{"formula": "Al1 Ga3 La1", "sg": "I4mm", "xc": "r2SCAN", "E_form [eV/atom]": -0.53}
{"formula": "Bi2 O7 Y2", "sg": "Fd-3m", "xc": "r2SCAN", "E_form [eV/atom]": -2.25}
{"formula": "Br1 Ca3 Cl1 I1 P1", "sg": "Pmmm", "xc": "r²SCAN-L", "E_form [eV/atom]": -1.95}
{"formula": "Ag1 Ba1 Rh1 Sn2", "sg": "I-4m2", "xc": "r2SCAN", "E_form [eV/atom]": -0.45}
{"formula": "Ir1 Sb1 Te1", "sg": "P21/c", "xc": "r2SCAN", "remark": "doubtful: two programs disagree under PBEsol", "E_form [eV/atom]": -0.50}
{"formula": "F5 Pa1", "sg": "I4/m", "xc": "r²SCAN+rVV10", "E_form [eV/atom]": -3.98}
{"formula": "Ge1 Mn1 Ti1", "sg": "P-62m", "xc": "r2SCAN", "E_form [eV/atom]": -0.58}
{"formula": "Al4 Bi3 In3 P4", "sg": "R3m", "xc": "PET-OMat-S (machine-learned potential)", "E_form [eV/atom]": -0.18}
{"formula": "Ni5 Te4", "sg": "I4/m", "xc": "r2SCAN", "E_form [eV/atom]": -0.12}
{"formula": "Mn2VSi", "sg": "F-43m", "xc": "PBEsol", "remark": "doubtful", "E_form [eV/atom]": -0.29}
{"formula": "Ca1 Cu1 Ge3", "sg": "Pm-3n", "xc": "r2SCAN", "E_form [eV/atom]": -0.15}
{"formula": "Sc1 Te5", "sg": "Cmcm", "xc": "r²SCAN+D4", "E_form [eV/atom]": -0.54}
{"formula": "Mg1 Np3 O12 Tl2", "sg": "C2/m", "xc": "r2SCAN", "E_form [eV/atom]": -2.48}
{"formula": "Br5 Cl1 Rb2 Ti1", "sg": "I4mm", "xc": "r2SCAN", "E_form [eV/atom]": -1.88}
{"formula": "Ce1 Rb3 S6 Y2", "sg": "C2/m", "xc": "r²SCAN+rVV10", "E_form [eV/atom]": -2.16}
{"formula": "Mg1 Pb4 Se5", "sg": "R3m", "xc": "PBEsol", "E_form [eV/atom]": -0.47}